First-principles data

With r2SCAN+rVV10, we obtain for SrSn3Te4 in P4/mmm a unit cell volume of 266.0 Å³ and a number of formula units Z of 1.

Calculations on hexagonal SrBa2Br6 in P-62m, No. 189 with DFT (PBEsol) yield a unit cell volume (Z = 1) of 279.5 Å³ and a volume per atom of 31.05 Å³.

Calculations on tetragonal Al3Cu8CoTi4 in P4/mmm, No. 123 with r2SCAN meta-GGA (remark: doubtful) yield a unit cell volume of 214.0 Å³ and a number of atoms in the cell of 16.

With optB86b-vdW, we obtain for triclinic SbNH3Cl5 in P1, No. 1 a unit cell volume (10 atoms) of 211.2 Å³.

Calculations on triclinic NiLu2O4 in P-1, No. 2 with r2SCAN+U yield a unit cell volume (Z = 9) of 783.7 Å³ and a volume per atom of 12.44 Å³.

With MACE-MPA-0 (machine-learned potential), we obtain for orthorhombic Ni2PtFe3 in Cmmm, No. 65 a unit cell volume of 148.1 Å³ and a number of atoms in the cell of 12.

With LAK, we obtain for rhombohedral AlScN2 in R-3m, No. 166 a unit cell volume (hexagonal axes) of 119.8 Å³, a number of atoms in the cell of 12 and a volume per atom of 9.984 Å³.

Calculations on cubic V4MoSc in F-43m, No. 216 with PET-OMat-S (machine-learned potential) yield a unit cell volume (24 atoms) of 365.8 Å³.